| formula | symmetry | system | theory | remark | result |
|---|---|---|---|---|---|
| RhW4 | #166 | - | optB86b-vdW | - | ΔH_f 0.2 eV/atom |
| RhZr6N | #2 | - | r2SCAN meta-GGA | - | reflectance (λ = 450 nm) 52 %; reflectance (λ = 550 nm) 55 %; reflectance (λ = 633 nm) 56 %; reflectance (λ = 650 nm) 56 % |
| TiCoCu | Cmcm | - | r2SCAN meta-GGA | - | mean atoms-in-molecules (AIM) basin volume for Ti 9.5 Å^3; mean atoms-in-molecules (AIM) basin volume for Co 14.8 Å^3; mean atoms-in-molecules (AIM) basin volume for Cu 13.4 Å^3 |
| cubic Laves phase Ni2Sc | - | - | r2SCAN meta-GGA | - | real part ε_1 of the complex permittivity for 633 nm light -15; imaginary dielectric function ε_2(633 nm) 19 |
| InBi2O4F | #119 | - | HSE06 hybrid DFT | - | calculated bandgap 2.8 eV |
| PdIrSc2 | #123 | - | r2SCAN meta-GGA | - | interband part of Im ε(ω) at a photon energy of 0.5 eV 47; interband part of Im ε(ω) at a photon energy of 0.75 eV 28; interband part of Im ε(ω) at a photon energy of 1 eV 25; interband part of Im ε(ω) at a photon energy of 1.25 eV 20; interband part of Im ε(ω) at a photon energy of 1.5 eV 13; interband part of Im ε(ω) at a photon energy of 2 eV 10 |
| KH2PO4 (potassium dihydrogen phosphate) | #4 | - | r2SCAN meta-GGA | - | effective mass of electrons 0.53 m₀ |
| Mg2HgZnSe4 | I-42m | Al on Zn's site | r2SCAN+rVV10 with HSE06 band edges | - | (+/0) CTL above the VBM 2.11 eV; (+/0) CTL below the CBM 0.02 eV |
| TlMgInBr6 | P312 | - | HSE06 hybrid DFT | - | calculated bandgap 3.2 eV |
| GePN3 | #4 | at T = 600 K | r2SCAN meta-GGA | - | median mean free path (MFP) of heat-conducting phonons 130 nm; thermal-conductivity-weighted median phonon group velocity 4.7 km/s; median τ_ph (heat carriers) 24 ps |
| YSc2As | Cmcm | - | r2SCAN meta-GGA | - | atomic volume 23 Å^3/atom |
| protoenstatite (magnesium metasilicate) | - | at T = 600 K | r2SCAN meta-GGA | - | frequency below which phonons contribute 50% of κ_L 116 1/cm; frequency below which phonons contribute 90% of κ_L 479 1/cm |
| PbFCl-type NdSF | - | S vacancy (V(S)), growth conditions most conducive to defect formation | r2SCAN with HSE06 band edges | further charges may be stable | defect formation enthalpy with the Fermi energy at midgap -1.04 eV |
| Bi2Sb2Te3Se3 | R3m | - | HSE06+D3 | - | calculated min. direct gap 0.37 eV; calculated SOC-corrected band gap 0.19 eV; density 7.40 g/cm3; formation energy with respect to competing phases 0 meV per atom |
| Rb3K3SnI8 | R-3m | - | r2SCAN+rVV10 | - | absolute value of the nuclear quadrupole coupling constant of potassium 0.784 MHz; max. NQR freq. (K) 0.409 MHz; Sn-site V_zz 0.20 ×10²¹ V/m²; η_Q(Sn) 0.00 |
| TiN(100) contact to ML WSi2N4 | - | - | r2SCAN+rVV10 | - | energy per unit area to separate the interface into unrelaxed slabs 0.466 J/m^2; interfacial spacing 3.114 Å; work function Φ of the contact 2.814 eV; vacuum level change (sheet-covered minus bare surface) 0.093 eV |